First-principles data

Formula & Space group & Theory & Result \\
\hline
AlGaMg3S6 & R3m, No. 160 & r²SCAN & unit cell volume (hexagonal axes) 691.4 Å³; number of atoms in the cell 33 \\
As4Cu6S9 & P1, No. 1 & r2SCAN+rVV10 & unit cell volume (Z = 2) 710.6 Å³; volume per atom 18.70 Å³ \\
In3AlN3P & Cm & GGA-PBEsol & unit cell volume 257.6 Å³; number of formula units Z 2 \\
GaNTi3 & P4/mbm, No. 127 & GGA-PBEsol & unit cell volume 133.8 Å³; number of formula units Z 2 \\
MgLaPdSi2 & I-4m2 & r²SCAN & unit cell volume 193.3 Å³; number of atoms in the cell 10 \\
YZrAs & P4/nmm & r²SCAN & unit cell volume (6 atoms) 134.6 Å³ \\
NTi6Y2 & P-3m1, No. 164 & CHGNet 0.3.0 (machine-learned potential) & unit cell volume 164.9 Å³; number of atoms in the cell 9 \\
InPt6Sc & P4/mmm, No. 123 & r²SCAN & unit cell volume (Z = 1) 128.2 Å³ \\
BaFScSi & P4/nmm, No. 129 & r²SCAN & unit cell volume (8 atoms) 201.2 Å³ \\
magnesium molybdate & C2/c, No. 15 & PET-OMat-S (machine-learned potential) & unit cell volume (Z = 4) 284.8 Å³ \\
L10 CoPt & P4/mmm, No. 123 & GGA-PBEsol & unit cell volume (2 atoms) 25.96 Å³ \\
CaGa2S2Se2 & Cccm & HSE12 & unit cell volume 667.9 Å³; number of atoms in the cell 28 \\
BaS2O3 & P-1 & r2SCAN+rVV10 & unit cell volume (12 atoms) 223.2 Å³ \\
AgAu3Sn & C2/c, No. 15 & r²SCAN & unit cell volume (Z = 4) 373.1 Å³ \\
body-centered cubic niobium & - & DFT-LDA & unit cell volume 34.27 Å³; number of atoms in the cell 2; volume per atom 17.14 Å³ \\
Hf4N4Sc & I4/m, No. 87 & r²SCAN & unit cell volume (Z = 2) 231.7 Å³ \\
Co2Ge2Y & I4/mmm, No. 139 & PET-OMat-S (machine-learned potential) & unit cell volume (Z = 2) 158.7 Å³; volume per atom 15.87 Å³ \\
MgSe5Sn4 & C2/m, No. 12 & GGA-PBEsol & unit cell volume 507.8 Å³; number of atoms in the cell 20; volume per atom 25.39 Å³ \\
AlCu3 & P-3m1, No. 164 & EAM (force field) & unit cell volume 51.92 Å³; number of formula units Z 1 \\
LaMg12 & I4/mmm & r²SCAN & unit cell volume (Z = 2) 629.5 Å³ \\
Ba2Gd5Sb5Te2 & I4/mmm, No. 139 & r²SCAN & unit cell volume (28 atoms) 961.5 Å³ \\
O3ScSi & Fd-3m, No. 227 & r²SCAN & unit cell volume (80 atoms) 780.0 Å³; volume per atom 9.750 Å³ \\
Ru3Sc2Y & P4/mmm, No. 123 & r²SCAN & unit cell volume 103.9 Å³; number of formula units Z 1; volume per atom 17.31 Å³ \\
B2H14N2Zn2 & P1, No. 1 & GGA-PBE & unit cell volume (Z = 1) 213.4 Å³ \\